First-principles data

| Crystal | Space group | System | Functional | Remark | Result | experiment |
|---|---|---|---|---|---|---|
| RhPO4 | Imma, no. 74 | - | r2SCAN meta-GGA | - | Fröhlich polaron coupling constant for holes 1.69; binding energy E_pol of a hole polaron 151 meV; effective longitudinal optical phonon frequency 88 meV | - |
| La6Sb3As2Te | C2/m, no. 12 | - | r2SCAN+rVV10 | - | atomic volume 32.8 Å3/atom | - |
| ordered CdS0.25Te0.75 | Amm2, no. 38 | - | DFT (PBEsol) | - | E_f -0.40 eV per atom | - |
| Rb2TeSe2 | Cmc21, no. 36 | (110) surface plane, 19.0 Å film | HSE06 hybrid DFT | - | valence band maximum below the vacuum level 4.45 eV | - |
| Sr-Pd-Zn-Ga compound SrPdZn2Ga | Imm2, no. 44 | - | r2SCAN meta-GGA | - | bare intraband plasma frequency ħω_p 5.52 eV; lowest bare plasma energy over all polarisations 4.88 eV; ħω of the lowest plasmon 11.61 eV; plasmonic quality factor −ε1/ε2 at 633 nm 0.93; solar absorptance of an opaque sample 30 %; fraction of daylight transmitted by a 10-nm-thick film 33 % | - |
| YIr2/3C-SiC(110) stack | - | - | r2SCAN meta-GGA | - | γ_int 1.86 J m-2 | - |
| Sr2AlGeP | P21/m | - | r2SCAN+rVV10 | - | calculated minimum direct band gap 0.85 eV | - |
| Fe-Al compound Fe2Al | C2/m, no. 12 | - | r2SCAN meta-GGA | - | L* 77; CIELAB a* 2; b* 4; C* 4 | - |
| HfTiNi2Si2 | R3m | -0.5% biaxial strain in the (0001) plane | HSE06 hybrid DFT | - | atomic volume 14.8 Å3/atom | - |
| RbScIn2Cl6 | R-3 | - | r2SCAN+rVV10 shifted to the HSE06 gap | - | RI at 589 nm (polarization ⊥ c) 1.93; index of refraction for c-polarized light (589 nm) 1.96 | - |
| COSe | R3m, no. 160 | at 1 GPa | r2SCAN+D3(BJ) | - | hole effective mass mh* harmonically averaged over directions 1.960 m₀ | - |
| BaIr2GeB | I4mm | - | r2SCAN meta-GGA | - | reflectance at a wavelength of 450 nm 34 %; reflectance at a wavelength of 550 nm 38 %; reflectance at a wavelength of 633 nm 36 %; reflectance at a wavelength of 650 nm 37 % | - |
| calcium silver bismuth sulfide (Ca2AgBiS4) | Fmm2, no. 42 | Tb on the Ca site | r2SCAN with HSE06 band edges | 4f levels left out | E(+/0) - E_VBM 1.31 eV; E_CBM - E(+/0) 0.00 eV | - |
| PbCdSSe | Cm, no. 8 | - | r2SCAN meta-GGA | - | effective mass of electrons 0.17 m₀ | - |
| tetragonal double perovskite Sr2GaSbO6 | - | - | r2SCAN meta-GGA | - | E_f -2.47 eV per atom | - |
| strontium magnesium germanide (SrMgGe) | Pnma, no. 62 | interstitial H atom, in the growth that favours it most | r2SCAN with HSE06 band edges | - | midgap formation energy 0.65 eV | - |
| Sc-Ni-Ru compound Sc2NiRu | P4/mmm, no. 123 | - | r2SCAN meta-GGA | - | dNN(Sc–Ru) 2.74 Å; dNN(Sc–Ni) 2.75 Å | - |
| Li-Sr-Al compound Li5Sr2Al5 | P-6m2, no. 187 | - | r2SCAN+rVV10 | - | atomic volume 21.7 Å3/atom | - |
| Nb5B2As | Fmmm, no. 69 | neutral interstitial H atom, 32-atom cell, from the pure elements | r2SCAN meta-GGA | - | formation energy -0.56 eV | - |
| Ti-Mn-Ga compound TiMn2Ga | Fm-3m, no. 225 | on the lattice of TiRu2Ga | r2SCAN meta-GGA | doubtful | bulk modulus B 91 GPa | - |
| Pb2Sn2SeSTe2 | P2/m | - | DFT (PBEsol) | - | E_f -0.40 eV per atom | - |
| manganese sulfide (MnS2) | R-3m, no. 166 | - | r2SCAN+rVV10 | - | unit-cell parameter a 3.349 Å; cell parameter along the c axis 18.61 Å; volumetric mass density 3.281 g/cm³; average nearest-neighbour interatomic distance 2.336 Å; minimum first-shell distance around S 2.336 Å; longest S–neighbour distance in the first coordination sphere 2.336 Å | MnS2 (hauerite, Pa-3): density 3.481 g/cm³ (301 K, X-ray cell volume) |
| barium hafnium oxide (Ba2HfO4) | Pbam, no. 55 | - | SevenNet-l3i5 (machine-learned potential) | - | bulk modulus B 98 GPa | - |
| amorphous Zr0.5Pt0.35P0.15 | - | - | r2SCAN meta-GGA | a learned potential made the glass | specific mass 10.4 g/cm³ | - |